formula; theory; remark; result
Pm-3m NiAl(110) on Ia-3d Y3Al5O12(110); r²SCAN+rVV10 with HSE06 band edges; this method failed a lab check: a barrier's change between two metals on one substrate; "n-type Schottky barrier height 2.38 eV; p-type Schottky barrier height 3.87 eV"
interface between Cr(110) and ZnO(11−20) (wurtzite structure); r²SCAN+rVV10 with HSE06 band edges; -; n-type Schottky barrier height -0.42 eV
Fm-3m VN(100)/P31c Ge3N4(10-10) stack; r²SCAN+rVV10 with HSE06 band edges; this method failed a lab check: a barrier's change between two metals on one substrate; "n-type Schottky barrier height 1.62 eV; p-type Schottky barrier height 2.21 eV"
Pmmn RuB2(100)/Pnma BaSi2O5(100) stack; r²SCAN+rVV10 with HSE06 band edges; this method failed a lab check: a barrier's change between two metals on one substrate; "n-type Schottky barrier height 3.73 eV; p-type Schottky barrier height 2.96 eV"